Simulation summary

* AlHfRh2 (P4/mmm): r2SCAN reflectance (450 nm) 38 %, reflectance (550 nm) 38 %, reflectance (633 nm) 50 %, reflectance (650 nm) 51 %
* kesterite ZnCu2GeS4 (I-4), N dopant on a S site, optimal growth conditions for forming the defect: r2SCAN with HSE06 band edges formation energy with Fermi level in mid gap 2.10 eV
* AlCuCsF6 (Pnma): r2SCAN (remark: has imaginary modes) most imaginary phonon frequency -45 cm-1, highest phonon frequency 696 cm-1, highest longitudinal phonon frequency at gamma 696 cm-1
* Pt2Sr3 (R-3): r2SCAN interband ε2 (3 eV) 7.3, interband ε2 (5 eV) 4.6
* half-Heusler BiPtGd: r2SCAN+rVV10 nearest neighbours (Gd–Pt) 2.91 Å, nearest neighbours (Pt–Bi) 2.91 Å
* VSrO3 (I4/mcm): r2SCAN+U field gradient Vzz (Sr) 1.69 ×10²¹ V/m², field gradient's asymmetry (Sr) 0.00, quadrupole coupling size (Sr) 12.4 MHz, highest NQR line (Sr) 2.07 MHz, field gradient Vzz (V) -3.05 ×10²¹ V/m², field gradient's asymmetry (V) 0.77
* Sn4In3Ca2 (C2/m): r2SCAN states at Fermi level with spin-orbit coupling 0.37 per eV per atom
* CrCoP2 (Pmc21): r2SCAN electrons per atom (filled shells, Cr 3d) 5.3, band centre from the Fermi level (filled shells, Cr 3d) -2.47 eV, electrons per atom (filled shells, Co 3d) 8.0, band centre from the Fermi level (filled shells, Co 3d) -2.41 eV, electrons per atom (filled shells, P 3p) 3.6, band centre from the Fermi level (filled shells, P 3p) -4.89 eV
* Fe8TiZr3 (R3m): r2SCAN shear modulus 85.3 GPa, Young's modulus 212 GPa, Poisson ratio 0.24, density 7.32 g/cm³, hydrostatic bulk modulus 138 GPa, universal anisotropy index 0.11
* Mg2SeS (R-3m), antisite Se on the S sublattice, optimal growth conditions for forming the defect: r2SCAN with HSE06 band edges formation energy with Fermi level in mid gap -0.08 eV
* Hg2AgRb3Cl9 (P-3m1): r2SCAN+rVV10 net magnetic moment 0.00 μB per atom
* Sb (0001) (R-3m) on NiAl (110) (Pm-3m): r2SCAN+rVV10 work of separation 1.04 J/m², shortest distance across 2.46 Å, contact potential -0.64 eV
* PuY3Ce2S6 (C2/m): r2SCAN net magnetic moment 0.66 μB per atom
* KNO3 phase IV: r2SCAN nearest neighbours (N–O) 1.25 Å, nearest neighbours (K–O) 2.76 Å
* ZrSrTe2 (P63/mmc): r2SCAN+rVV10 net magnetic moment 0.00 μB per atom
* Zr4MgC3 (R-3m): r2SCAN interband ε2 (3 eV) 11, interband ε2 (5 eV) 7.7
* LaCuMg (P-62m): r2SCAN+SOC calculated band gap 0.00 eV
* Tl2ZrSe3 (P21/m): r2SCAN+rVV10 mean Bader basin volume (Tl) 30.0 Å³, mean Bader basin volume (Zr) 13.8 Å³, mean Bader basin volume (Se) 31.3 Å³
* Pt5Pd5Nb2 (C2/m): r2SCAN net magnetic moment 0.00 μB per atom
* C20H14N4 (P-1), P = 6 GPa: GLLB-SC calculated band gap 2.55 eV
* ZnPt8Rh2 (C2/m): r2SCAN mean Bader basin volume (Rh) 13.5 Å³, mean Bader basin volume (Pt) 15.8 Å³, mean Bader basin volume (Zn) 9.6 Å³
* Al2Hf3 (P42/mnm), (1 0 0)-oriented surface, 7.5 Å thick film: r2SCAN work function 3.81 eV
* W (Pm-3n), (001) biaxial strain, ε = -1.5%: PET-OMat-S (machine-learned potential) energy relative to the unstrained cell 15.71 meV/atom, mean in-plane stress, positive in tension -10.46 GPa
* Ni5Te4O12Cl2 (C2/c): r2SCAN+U+rVV10 nearest neighbours (Te–O) 1.84 Å, nearest neighbours (Ni–O) 1.99 Å, nearest neighbours (Ni–Cl) 2.42 Å
* Fe3AcSrO7 (P21): r2SCAN+U largest atomic moment 3.72 μB, magnetisation 0.00 T, lead of parallel spins over the best other order -164 meV per magnetic atom
* Bi2Ga2Rb (I4/mmm): r2SCAN+rVV10 band centre from the Fermi level (filled shells, Bi 6s) -10.95 eV, electrons per atom (filled shells, Bi 6p) 3.5, band centre from the Fermi level (filled shells, Bi 6p) -2.78 eV
* Zr5Mn4In (P4/mmm): r2SCAN elastic constant (C11) 154 GPa, elastic constant (C12) 37.3 GPa, elastic constant (C13) 62.1 GPa, elastic constant (C33) 127 GPa, elastic constant (C44) 68.0 GPa, elastic constant (C66) 29.9 GPa
* CoHfGe (Pnma), (001) biaxial strain, ε = -1.2%: MACE-MPA-0 (machine-learned potential) volume 15.2 Å³ per atom
* CaHgF6 (R-3): HSE06 calculated least direct gap 3.23 eV, calculated band gap with spin-orbit coupling 2.39 eV
* NbCr2C2 (R-3m), +1.5% uniaxial strain along [1-100], other dimensions held: r2SCAN (remark: without LO-TO splitting) highest zone-center phonon frequency 602 cm⁻¹
* AlK3Sb2 (Ibam): r2SCAN+rVV10 nearest neighbours (Al–Sb) 2.75 Å, nearest neighbours (K–Sb) 3.44 Å
* SnPd5 (Cmme): r2SCAN calculated band gap 0.00 eV